Calculations on orthorhombic lithium orthothioborate in #62 with r2SCAN shifted to the HSE06 gap yield an onset of direct absorption at 1 per μm of 4.53 eV, a calculated onset above band gap of 0.40 eV, an onset of direct absorption at 10 per μm of 4.94 eV, a direct absorption at 589 nm of 0.00 per μm and an efficiency of an ideal solar cell 0.5 μm thick by direct absorption of 0.0 %. With r2SCAN+rVV10 shifted to the HSE06 gap, we obtain for triclinic C₁₄H₁₆N₂OPd in #2 an onset of direct absorption at 1 per μm of 2.94 eV, a calculated onset above band gap of 0.02 eV, an onset of direct absorption at 10 per μm of 2.99 eV, a direct absorption at 589 nm of 0.00 per μm and an efficiency of an ideal solar cell 0.5 μm thick by direct absorption of 4.5 %. With r2SCAN shifted to the HSE06 gap, we obtain for tetragonal AgAlGeS₄ in #82 an onset of direct absorption at 1 per μm of 3.61 eV, a calculated onset above band gap of 0.25 eV, an onset of direct absorption at 10 per μm of 3.97 eV, a direct absorption at 589 nm of 0.00 per μm and an efficiency of an ideal solar cell 0.5 μm thick by direct absorption of 0.8 %. With r2SCAN+U shifted to the HSE06 gap, we obtain for trigonal MgNi₂O₃ in #164 an onset of direct absorption at 1 per μm of 5.13 eV, a calculated onset above band gap of 0.12 eV, an onset of direct absorption at 10 per μm of 5.32 eV, a direct absorption at 589 nm of 0.00 per μm and an efficiency of an ideal solar cell 0.5 μm thick by direct absorption of 0.0 %. Calculations on orthorhombic Dy₂OS₂ in #62 with r2SCAN shifted to the HSE06 gap (remark: 4f levels left out) yield an onset of direct absorption at 1 per μm of 3.61 eV, a calculated onset above band gap of 0.48 eV, an onset of direct absorption at 10 per μm of 3.98 eV, a direct absorption at 589 nm of 0.00 per μm and an efficiency of an ideal solar cell 0.5 μm thick by direct absorption of 0.9 %. With r2SCAN+U shifted to the HSE06 gap, we obtain for Na6Fe2(CO3)4(SO4) in Fddd an onset of direct absorption at 1 per μm of 5.14 eV, a calculated onset above band gap of 1.01 eV, an onset of direct absorption at 10 per μm of 6.81 eV, a direct absorption at 589 nm of 0.00 per μm and an efficiency of an ideal solar cell 0.5 μm thick by direct absorption of 0.0 %. With r2SCAN shifted to the HSE06 gap, we obtain for trigonal BiTiNbO₆ in #163 an onset of direct absorption at 1 per μm of 3.19 eV, a calculated onset above band gap of 0.41 eV, an onset of direct absorption at 10 per μm of 4.05 eV, a direct absorption at 589 nm of 0.00 per μm and an efficiency of an ideal solar cell 0.5 μm thick by direct absorption of 2.4 %. With r2SCAN+U shifted to the HSE06 gap, we obtain for Co2SiO4 in Pnma an onset of direct absorption at 1 per μm of 4.42 eV, a calculated onset above band gap of 0.28 eV, an onset of direct absorption at 10 per μm of 5.68 eV, a direct absorption at 589 nm of 0.00 per μm and an efficiency of an ideal solar cell 0.5 μm thick by direct absorption of 0.0 %.